Calculated properties

Compound; Symmetry; Method; Result
intermetallic Cd2Au; I4/mcm, #140; PET-MAD-S 1.6 (machine-learned potential); "volume of the unit cell 248.3 Å³; number of formula units Z 4"
HfZr3Se8; I-42m; DFT-PBE; volume of the unit cell (24 atoms) 593.5 Å³
intermetallic RhPdIn2; Fm-3m, #225; DFT-PBEsol; "volume of the unit cell 266.6 Å³; number of formula units Z 4"
Cr3Ni2Rh6; P-1; DFT-r2SCAN; "unit cell volume 143.7 Å³; number of formula units Z 1"
ScSeF; C2/m, #12; SevenNet-l3i5+D3(BJ) (machine-learned potential); "volume of the unit cell 213.8 Å³; number of atoms in the cell 12"
lithium copper titanium sulfide (Li2Cu2TiS4); I-42m, #121; MACE-MPA-0 (machine-learned potential); "cell volume (Z = 2) 348.0 Å³; volume per atom 19.33 Å³"
LaCuOTe; P4/nmm; DFT-PBE; "cell volume V 165.5 Å³; number of formula units Z 2"
intermetallic Ta2TiW3; Cmmm, #65; DFT-HSE06; "volume of the conventional unit cell 198.0 Å³; number of formula units Z 2"
PbGe2Cl6; C2/c, #15; r²SCAN+rVV10; "unit cell volume 979.2 Å³; number of formula units Z 4"
hafnium zirconium titanium telluride (HfZrTiTe6); Cm, #8; r²SCAN+D3(BJ); volume of the unit cell (Z = 2) 531.8 Å³
Ru4GeB; P4mm, #99; optB86b-vdW; "unit cell volume 79.17 Å³; number of atoms in the cell 6"
intermetallic W2Ga3; P4/m, #83; PET-OMat-S (machine-learned potential); "unit cell volume (10 atoms) 156.2 Å³; volume per atom 15.62 Å³"
yttrium cobalt germanide (Y2CoGe); Amm2, #38; DFT-HSE06; cell volume V (Z = 2) 171.1 Å³
theta-TaN; -; LAK; "cell volume 22.13 Å³; number of formula units Z 1"
RuNi2Cu; P4/mmm; DFT-PBEsol; "unit cell volume 45.48 Å³; number of atoms in the cell 4"
intermetallic Hg3Cu7; C2/m, #12; PET-OMAD-S (machine-learned potential); "cell volume 279.2 Å³; number of formula units Z 2; volume per atom 13.96 Å³"
hexagonal diamond Sn; P63/mmc, #194; WC; unit cell volume (4 atoms) 141.9 Å³
Y2C3Te; C2/m, #12; r²SCAN+rVV10; unit-cell volume (Z = 2) 231.4 Å³
sodium niobium fluoride (NaNbF6); Fm-3m, #225; SevenNet-0 (machine-learned potential); "volume of the conventional unit cell 618.2 Å³; number of formula units Z 4"
V4GePN2; P-6m2, #187; WC; "conventional cell volume 88.73 Å³; number of formula units Z 1"
GeSi2O6; C222, #21; DFT (LDA); "volume of the unit cell 259.3 Å³; number of atoms in the cell 18"
intermetallic MgY3Sn2; P4/mmm, #123; vdW-DF-cx; cell volume V (Z = 1) 155.8 Å³
Fe2CoBe; F-43m; DFT-r2SCAN; "volume of the conventional unit cell 166.9 Å³; number of formula units Z 4"
RbLi2PBr6; R-3, #148; DFT-r2SCAN; "unit cell volume (hexagonal axes) 950.6 Å³; number of formula units Z 3"